Simulation summary

Calculations on SbS (Pbcn) with r²SCAN+D4 yield a cell volume V of 1670 Å³ and a number of formula units Z of 32.

With AM05, we obtain for FeBiBa2S5 (Pnma) a cell volume V of 930.6 Å³, a number of atoms in the cell of 36 and a volume per atom of 25.85 Å³.

With r²SCAN+U, we obtain for MnVP4O14 (P1) a cell volume V of 254.0 Å³ and a number of atoms in the cell of 20.

With r2SCAN, we obtain for B2 HfRu (Pm-3m) a cell volume V of 33.54 Å³ and a number of atoms in the cell of 2.

With rVV10, we obtain for C10H4Cl2N4S4 (P2_1/c) a cell volume V of 690.2 Å³ and a number of atoms in the cell of 48.

Calculations on Ga3Ir4ZrY2 (P-4m2) with r2SCAN yield a cell volume V (Z = 1) of 188.0 Å³.

With r2SCAN, we obtain for LiF (R-3m) a cell volume V (hexagonal axes) of 143.5 Å³, a number of atoms in the cell of 18 and a volume per atom of 7.970 Å³.

Calculations on Ga2Tl2Se3Te (P3m1) with LDA yield a cell volume V of 221.3 Å³ and a number of atoms in the cell of 8.